Calculated properties

## Pt4Ag7 (space group Cm)
r2SCAN results
unscreened plasma frequency: 4.93 eV
root-mean-square Fermi velocity: 6.44 ×10⁵ m/s
bulk resistivity × electron mean free path: 14.0 ×10⁻¹⁶ Ω m²
plasma frequency along the direction where it is lowest: 3.81 eV
maximum plasma frequency: 6.48 eV
ρ × λ (best axis): 8.06 ×10⁻¹⁶ Ω m²

## MoPt14Zn (space group P4/mmm)
r2SCAN results
unscreened plasma frequency: 3.98 eV
root-mean-square Fermi velocity: 2.98 ×10⁵ m/s
bulk resistivity × electron mean free path: 10.5 ×10⁻¹⁶ Ω m²
plasma frequency along the direction where it is lowest: 3.22 eV
maximum plasma frequency: 4.31 eV
ρ × λ (best axis): 9.31 ×10⁻¹⁶ Ω m²

## SrMg2PtSi (space group I4mm)
r2SCAN results
unscreened plasma frequency: 4.58 eV
root-mean-square Fermi velocity: 7.06 ×10⁵ m/s
bulk resistivity × electron mean free path: 18.7 ×10⁻¹⁶ Ω m²
plasma frequency along the direction where it is lowest: 3.32 eV
maximum plasma frequency: 6.39 eV
ρ × λ (best axis): 10.7 ×10⁻¹⁶ Ω m²

## La4SbTe3 (space group I4/mmm)
r²SCAN+rVV10 results
unscreened plasma frequency: 4.30 eV
root-mean-square Fermi velocity: 6.58 ×10⁵ m/s
bulk resistivity × electron mean free path: 18.0 ×10⁻¹⁶ Ω m²
plasma frequency along the direction where it is lowest: 3.97 eV
maximum plasma frequency: 4.45 eV
ρ × λ (best axis): 16.8 ×10⁻¹⁶ Ω m²

## Sc6NbAl5 (space group Immm)
r2SCAN results
unscreened plasma frequency: 1.78 eV
root-mean-square Fermi velocity: 2.11 ×10⁵ m/s
bulk resistivity × electron mean free path: 36.3 ×10⁻¹⁶ Ω m²
plasma frequency along the direction where it is lowest: 1.22 eV
maximum plasma frequency: 2.19 eV
ρ × λ (best axis): 27.2 ×10⁻¹⁶ Ω m²

## Ti6Fe5Ni (space group Cmmm)
r2SCAN results
unscreened plasma frequency: 3.91 eV
root-mean-square Fermi velocity: 3.99 ×10⁵ m/s
bulk resistivity × electron mean free path: 13.8 ×10⁻¹⁶ Ω m²
plasma frequency along the direction where it is lowest: 3.83 eV
maximum plasma frequency: 4.04 eV
ρ × λ (best axis): 13.1 ×10⁻¹⁶ Ω m²

## FeRhSe4 (space group P2_1/c)
r2SCAN results
unscreened plasma frequency: 1.30 eV
root-mean-square Fermi velocity: 2.15 ×10⁵ m/s
bulk resistivity × electron mean free path: 67.8 ×10⁻¹⁶ Ω m²
plasma frequency along the direction where it is lowest: 1.13 eV
maximum plasma frequency: 1.39 eV
ρ × λ (best axis): 58.9 ×10⁻¹⁶ Ω m²

## Ca3Zn2Si2 (space group C2/m)
r2SCAN results
unscreened plasma frequency: 3.24 eV
root-mean-square Fermi velocity: 4.74 ×10⁵ m/s
bulk resistivity × electron mean free path: 24.1 ×10⁻¹⁶ Ω m²
plasma frequency along the direction where it is lowest: 1.93 eV
maximum plasma frequency: 4.02 eV
ρ × λ (best axis): 15.7 ×10⁻¹⁶ Ω m²

## Fe13Co2 (space group C2/m)
r2SCAN results
unscreened plasma frequency: 5.79 eV
root-mean-square Fermi velocity: 4.56 ×10⁵ m/s
bulk resistivity × electron mean free path: 9.53 ×10⁻¹⁶ Ω m²
plasma frequency along the direction where it is lowest: 5.61 eV
maximum plasma frequency: 5.98 eV
ρ × λ (best axis): 8.88 ×10⁻¹⁶ Ω m²

## MgPd2Si2 (space group Fmmm)
r2SCAN results
unscreened plasma frequency: 5.16 eV
root-mean-square Fermi velocity: 7.05 ×10⁵ m/s
bulk resistivity × electron mean free path: 13.5 ×10⁻¹⁶ Ω m²
plasma frequency along the direction where it is lowest: 4.48 eV
maximum plasma frequency: 5.75 eV
ρ × λ (best axis): 11.4 ×10⁻¹⁶ Ω m²

## Sr2Ir3AuGa4 (space group P-4m2)
r2SCAN results
unscreened plasma frequency: 3.86 eV
root-mean-square Fermi velocity: 5.01 ×10⁵ m/s
bulk resistivity × electron mean free path: 17.1 ×10⁻¹⁶ Ω m²
plasma frequency along the direction where it is lowest: 3.30 eV
maximum plasma frequency: 4.11 eV
ρ × λ (best axis): 14.6 ×10⁻¹⁶ Ω m²

## Ca2Zn3Al4Sn (space group P-4m2)
r2SCAN results
unscreened plasma frequency: 4.69 eV
root-mean-square Fermi velocity: 9.10 ×10⁵ m/s
bulk resistivity × electron mean free path: 21.8 ×10⁻¹⁶ Ω m²
plasma frequency along the direction where it is lowest: 2.03 eV
maximum plasma frequency: 5.56 eV
ρ × λ (best axis): 15.8 ×10⁻¹⁶ Ω m²